Simulation summary

LiMgInO3 in Imm2, #44 / DSH / computed minimum direct band gap 5.741 eV
K2S in Fm-3m / r2SCAN / E_form -1.27 eV per atom; vs measured: formation enthalpy -380.7 kJ/mol (298 K)
Ag2In3 in P-3m1, #164 / r2SCAN / r.m.s. velocity on the Fermi surface 12.11 10⁵ m/s / unscreened plasma frequency along a 7.27 eV / Drude plasma frequency for E ∥ b 7.27 eV / plasma energy along the c direction 7.48 eV
CdZn2SeTe2 in C222, #21 / vdW-DF3-opt1 / mean density of states in a window of roughly ±0.4 eV centred on EF 0.055 states/eV per atom
CsDyS2 in P63/mmc, #194 / r2SCAN+rVV10 / electric field gradient Vzz at Cs -18.4 ×10²¹ V/m² / Cs-site field-gradient asymmetry parameter 0.00 / magnitude of the Cs quadrupole coupling constant 1.53 MHz / highest pure quadrupole resonance frequency of cesium 0.327 MHz
DyCo2B2 in I4/mmm, #139 / r2SCAN / mean interband ε″ (800–2500 nm) 23
KTaO3/KNbO3 interface, (001) orientation, at the in-plane lattice constant of KTaO3 / a dielectric-dependent hybrid + spin-orbit coupling (remark: this method failed a lab check: barrier for electrons) / CBM of KNbO3 relative to KTaO3 -0.663 eV
KHS in P21/m / HSE12 / frequency of the lowest Γ-point optical mode (negative values denote imaginary frequencies) 55.60 cm^-1
BaLu2O4 in Pnma, interstitial Lu / DD-RSH-CAM (remark: further charges may be stable) / FWHM at 300 K of the luminescence from hole capture by a centre of charge +2 0.48 eV
C7H4BrF2NO in P212121, #19 / r2SCAN+rVV10 / convex hull distance ΔE_hull 292 meV/atom / atomisation energy per atom 5.02 eV per atom / D_calc 2.15 g/cm^3
CeZn2Ga2 in I4/mmm, #139 / r2SCAN / electric field gradient Vzz at Zn -0.76 ×10²¹ V/m² / Zn-site field-gradient asymmetry parameter 0.02 / magnitude of the Zn quadrupole coupling constant 2.24 MHz / highest pure quadrupole resonance frequency of zinc 0.672 MHz / electric field gradient Vzz at Ga -7.18 ×10²¹ V/m² / Ga-site field-gradient asymmetry parameter 0.00
YRh2Si in Cmcm, #63 / r2SCAN / bare conduction-electron plasma energy Ep 3.56 eV / minimum unscreened plasma energy over polarizations 2.95 eV / lowest bulk plasmon energy 13.86 eV / plasmonic quality factor −ε1/ε2 at 633 nm 0.07 / opaque-surface solar absorptance α_sol 42 % / luminous transmittance of a 10 nm thick film 22 %
SrPbSn2O6 in I-42m, -1.5% biaxial strain in the (100) plane / PBEsol / V/N 13.1 Å3/atom
PdSiSe3 in C2/m / r2SCAN+rVV10 / electron density-of-states effective mass 0.78 mₑ / effective density of states at the conduction band edge at 300 K 1.7e+19 cm⁻³ / gap to the next-higher conduction band 0.28 eV / effective mass of holes 1.3 mₑ / m*_DOS,h 1.9 mₑ / NV (300 K) 6.5e+19 cm⁻³
CmSb5O12 in R-3m, #166 / r2SCAN shifted to the HSE06 gap / refractive index extrapolated to infinite wavelength 2.00 / ε∞ 4.00 / 589 nm refractive index 2.05 / zero-frequency electronic birefringence Δn(0) 0.003 / birefringence Δn at 589 nm 0.001 / Abbe no. 31
LaPdIrO6 in P-31c, #163 / r2SCAN / electron effective mass m* 18.00 mₑ